Computed values

NiAl(110) on top of graphite-structured C(0001) by r2SCAN+rVV10 (remark: this method failed its lab check) → separation work 0.37 J/m^2, W_adh (upper limit 2 × metal surface energy) 0.37 J/m^2, wetting angle θ 144 degrees
C2H8I3N [Pccn] by r2SCAN+rVV10 → energy above the convex hull 56 meV atom⁻¹, cohesive energy per atom 3.35 eV atom⁻¹, crystallographic density D_x 3.21 g/cc, E_form (SOC) -0.254 eV atom⁻¹
BiNa3O3 [I-43m] by r2SCAN → vibrational free energy F_vib at T = 50 K 47 meV atom⁻¹, vibrational free energy F_vib at T = 100 K 44 meV atom⁻¹, vibrational free energy F_vib at T = 200 K 30 meV atom⁻¹, vibrational free energy F_vib at T = 298 K 8 meV atom⁻¹, vibrational free energy F_vib at T = 600 K -103 meV atom⁻¹, vibrational free energy F_vib at T = 1000 K -307 meV atom⁻¹
SnYLa2N [P2/m], Zr substitutional on Y, 1/6 substitution by r2SCAN → lattice constant a 4.737 angstrom, unit-cell parameter b 5.147 angstrom, c lattice constant 5.146 angstrom, mean dopant-site bond length (CN = 2) 2.241 angstrom, relative change in volume per atom -0.534 %
GaSc8C4 [I4/m] by r2SCAN → total magnetic moment per atom 0.14 Bohr magnetons per atom
MoP2 [Cmc21] by HSE06+SOC → thermoelectric power of the undoped crystal at 300 K with density-of-states scattering -23 μV/K, thermoelectric power of the undoped crystal at 600 K with density-of-states scattering -69 μV/K, thermoelectric power of the undoped crystal at 900 K with density-of-states scattering -79 μV/K
GeTc2O6 [P-31m] by HSE06 → theoretical band gap 3.03 eV
lanthanum(III) bromide [R-3] by rVV10 → bulk modulus K 10 GPa
MgBa2S3 [Pnma] by r2SCAN+rVV10 → Ba phonon band center 91 1/cm, Mg phonon band center 265 1/cm, S phonon band center 203 1/cm
CuNi2Zr2 [Immm] by r2SCAN → ε′(633 nm) -2.9, absorptive part ε_2 of the complex permittivity for 633 nm light 23
Sc2SeS2 [Immm] by derived from AMSET without the carriers' screening of phonons (r2SCAN's bands fitted to HSE06's, with spin-orbit coupling), and from the phonons' Boltzmann equation (r2SCAN) → figure of merit zT at 900 K and optimal electron doping, with κ_l scaled from its 300 K value 0.41
Pt2PdRh [P4/mmm] by r2SCAN+SOC → magneto-crystalline anisotropy energy density K_MCA 6.17 MJ/m³, E_MAE 2.3 meV per magnetic atom, magnetocrystalline anisotropy field μ₀H_A 35 T, hardness parameter κ 6.22, theoretical (BH)_max 40 kJ/m³, spin-only magnetisation 0.45 T
Y6Sb3As2Se [C2/m] by r2SCAN+rVV10 → minimum Y–As interatomic distance 2.90 angstrom, minimum Y–Se interatomic distance 2.97 angstrom, minimum Y–Sb interatomic distance 3.02 angstrom
ScTi2Cu4 [I4/mmm] by r2SCAN → mean net atomic charge of Sc from Bader analysis 1.49 e, mean net atomic charge of Cu from Bader analysis -0.75 e
Cu3Sr2O5 [Immm], (001) biaxial strain, ε = -0.75% by PBEsol → density of states N(E) averaged over approximately E_F ± 0.2 eV 0.491 states/eV per atom, mean biaxial stress (tension positive) -1.540 GPa
Rh4FeY5H30 [R-3m] by PBEsol → E_form -0.43 eV atom⁻¹